Calculated properties

Calculations on I4/mmm Bi2O2Te(112) on P63/mmc MoSe2(0001) with r2SCAN+rVV10 yield an interfacial work of separation of 0.391 J/m2, a shortest nearest-neighbor distance across the interface of 3.35 Å and an interface dipole barrier of -0.111 eV.

Calculations on the (010) face of monoclinic gallium metaphosphate [P2₁/c] (O-terminated, with PO beneath) with r2SCAN meta-GGA yield a surface energy of 0.41 J/m2.

Calculations on Ge on B's site in LaSiBO5 [P31] with r2SCAN with HSE06 band edges yield a 300 K emission peak width (FWHM) for capture of a CBM electron by the 0 charge state of 0.86 eV.

Calculations on tetragonal AgPd₂Zn₅ [I4/mmm] with r2SCAN meta-GGA yield a product of resistivity and electron mean free path along the least favourable axis of 9.23 ×10⁻¹⁶ Ω m².